First-principles data

Formula	Theory	Remark	Result
tetragonal SrGa4(101)/rhombohedral AlF3(11-20) stack	r2SCAN+rVV10	this method failed a lab check: work of separation	work of separation 0.68 J/m²
P-3m1 SrMg2N2(0001) on F-43m CdSe(110)	r2SCAN+rVV10	-	work of separation 0.67 J/m²; shortest distance across 2.30 Å; interface dipole -1.85 eV
tetragonal LiOH(001)/cubic ZrOS(100) stack	r2SCAN+rVV10	-	work of separation 1.20 J/m²; shortest distance across 1.98 Å; interface dipole -2.49 eV
monoclinic Pd5B2(100)/monoclinic SnNb2O6(100) stack	r2SCAN+rVV10	this method failed a lab check: work of separation	work of separation 1.42 J/m²
MgO(001) covered by Al(001)	r2SCAN+rVV10	this method failed a lab check: a work of adhesion's change between two substrates	work of separation 0.520 J/m²; work of adhesion (at most twice the metal's surface energy) 0.522 J/m²; contact angle 124 degrees
Pa-3 MgTe2(100) on P63mc GaN(10-10)	r2SCAN+rVV10	-	work of separation 1.35 J/m²; shortest distance across 2.07 Å; interface dipole 0.59 eV
cubic Cr(100)/tetragonal Mo2N(001) stack	r2SCAN+rVV10	-	work of separation 4.71 J/m²; shortest distance across 1.94 Å; contact potential 0.08 eV
trigonal BaMg2Bi2(0001)/cubic ZnTe(110) stack	r2SCAN+rVV10	-	work of separation 0.497 J/m²; shortest distance across 2.75 Å; interface dipole -0.762 eV
zinc blende-type SiC(110) covered by Y(0001)	r2SCAN+rVV10	this method failed its lab check	work of separation 3.73 J/m²; work of adhesion (at most twice the metal's surface energy) 2.42 J/m²; contact angle 0 degrees
rhombohedral TlSbTe2(10-14)/cubic Ge(100) stack	r2SCAN+rVV10	-	work of separation 1.04 J/m²; shortest distance across 2.65 Å; interface dipole -0.231 eV
Sb(0001) on Ta2Si(112) (CuAl2 structure)	r2SCAN+rVV10	-	work of separation 1.28 J/m²; work of adhesion (at most twice the metal's surface energy) 0.60 J/m²; contact angle 0 degrees; spacing 1.90 Å
monoclinic TlAsS2(001)/cubic CaSe(100) stack	r2SCAN+rVV10	-	work of separation 0.46 J/m²; shortest distance across 2.85 Å; interface dipole 0.06 eV
tetragonal NbO2(100)/tetragonal AgInSe2(101) stack	r2SCAN+rVV10	-	work of separation 0.808 J/m²; shortest distance across 2.15 Å; interface dipole -1.07 eV
cubic LaMg(100)/rhombohedral LiPb(10-11) stack	r2SCAN+rVV10	-	work of separation 1.80 J/m²; shortest distance across 3.18 Å; contact potential -1.57 eV
orthorhombic Li3PO4(100)/trigonal CaMg2Bi2(01-11) stack, fit 2	r2SCAN+rVV10	-	work of separation 0.171 J/m²; shortest distance across 3.07 Å; interface dipole 0.00474 eV
trigonal TiSe2(0001)/tetragonal Pa(110) stack	r2SCAN+rVV10	-	work of separation 2.04 J/m²; shortest distance across 2.82 Å; contact potential 1.97 eV
cubic Pd3Sn(100)/cubic TbHg(100) stack	r2SCAN+rVV10	-	work of separation 4.20 J/m²; shortest distance across 2.64 Å; contact potential 1.64 eV
HfN(001) covered by CoAl(110)	r2SCAN+rVV10	-	work of separation 3.21 J/m²; work of adhesion (at most twice the metal's surface energy) 3.21 J/m²; contact angle 78 degrees; spacing 2.22 Å
tetragonal Ca4P2O(101)/rhombohedral Bi2Te3(0001) stack	r2SCAN+rVV10	-	work of separation 0.610 J/m²; shortest distance across 3.17 Å; interface dipole -1.53 eV
GeSe homobilayer	r2SCAN+rVV10	-	work of separation 0.453 J/m²; shear stiffness 29.2 GPa/nm; gap between the layers' outermost nuclei 2.79 Å
cubic AuZn(100)/tetragonal Cu2CdGeTe4(001) stack	r2SCAN+rVV10	this method failed a lab check: work of separation	work of separation 1.14 J/m²
rhombohedral Bi4Se3(0001)/monoclinic XeF3(10-1) stack	r2SCAN+rVV10	this method failed a lab check: work of separation	work of separation 1.03 J/m²
tetragonal NdOCl(001)/cubic Na2S(111) stack	r2SCAN+rVV10	-	work of separation 0.252 J/m²; shortest distance across 2.73 Å; interface dipole 0.174 eV
InTaO4(010) covered by Cr(110)	r2SCAN+rVV10	this method failed a lab check: a work of adhesion's change between two substrates	work of separation 2.41 J/m²; work of adhesion (at most twice the metal's surface energy) 2.41 J/m²; contact angle 103 degrees